Calculated properties

DFT-r2SCAN run on Ca3B2N4 (C2/m) finished: magnetic moment = 0.00 μB/formula unit
r2SCAN+rVV10 run on cubic HgGa₂O₄ (mercury gallium oxide) (Fd3̄m) finished: magnetic moment = 0.00 μB/formula unit
r2SCAN+U run on NaMnInF6 (P42nm) (remark: the magnetic order is undecided) finished: magnetic moment = 0.00 μB/formula unit
r2SCAN+U run on monoclinic BaCu₂F₆ (barium copper fluoride) (C2/m) finished: magnetic moment = 0.00 μB/formula unit
DFT-HSE06 run on orthorhombic SrCuScS₃ (strontium copper scandium sulfide) (Cmcm) finished: magnetic moment = 0.00 μB/formula unit
DFT-r2SCAN run on rhombohedral Na₄MgCl₆ (sodium magnesium chloride) (R3̄c) finished: magnetic moment = 0.00 μB/formula unit
r2SCAN+D4 run on orthorhombic BiCdO₂Br (Amm2) finished: magnetic moment = 0.00 μB/formula unit
DFT-r2SCAN run on hexagonal intermetallic ZrBe₂ (P6/mmm) finished: magnetic moment = 0.00 μB/formula unit
r2SCAN+U+rVV10 run on Cu2Si2O5 (P21/c) finished: magnetic moment = 0.00 μB/formula unit
DFT-r2SCAN run on tetragonal intermetallic MnCoAl₅ (P4/mmm) (remark: the magnetic order is undecided) finished: magnetic moment = 3.49 μB/formula unit
r2SCAN+rVV10 run on triclinic NaEu(C₂O₄)(SO₃)·3H₂O (P1̄) finished: magnetic moment = 6.00 μB/formula unit
DFT-r2SCAN run on orthorhombic Ni₅Zn₂Sb (nickel zinc antimonide) (Cmmm) finished: magnetic moment = 0.00 μB/formula unit
DFT (LDA) run on monoclinic BeCu₃O₄ (beryllium copper oxide) (Cm) finished: magnetic moment = 0.00 μB/formula unit
DFT-PBEsol run on tetragonal CeTeF (P4/nmm) (remark: another spin order may be lower) finished: magnetic moment = 0.98 μB/formula unit
r2SCAN+U+rVV10 run on monoclinic ZrS₃ (zirconium sulfide) (P2₁/m) finished: magnetic moment = 0.00 μB/formula unit
PBE+U run on orthorhombic LiMnRhO₄ (lithium manganese rhodium oxide) (Imma) (remark: other calculations of this phase find no net moment) finished: magnetic moment = 3.00 μB/formula unit
DFT-r2SCAN run on rhombohedral intermetallic TaFeZn (R3̄m) finished: magnetic moment = 0.00 μB/formula unit
DFT-r2SCAN run on theta-Ni₂Si finished: magnetic moment = 0.00 μB/formula unit
r2SCAN+U run on monoclinic Rb₂Ni₂O₅ (rubidium nickel oxide) (C2) finished: magnetic moment = 0.00 μB/formula unit
r2SCAN+rVV10 run on Li3GaGeSe5 (Cc) finished: magnetic moment = 0.00 μB/formula unit
PW91 run on tetragonal VSnO₄ (vanadium tin oxide) (I4₁md) (remark: other calculations of this phase find no net moment) finished: magnetic moment = 1.00 μB/formula unit
DFT-HSE06 run on monoclinic CdV₂O₆ (cadmium vanadium oxide) (C2/m) finished: magnetic moment = 0.00 μB/formula unit
r2SCAN+rVV10 run on orthorhombic Tl₂Cu₂HfSe₄ (thallium copper hafnium selenide) (C222) finished: magnetic moment = 0.00 μB/formula unit
DFT-r2SCAN run on orthorhombic CaC₂ (calcium carbide) (Cmcm) finished: magnetic moment = 0.00 μB/formula unit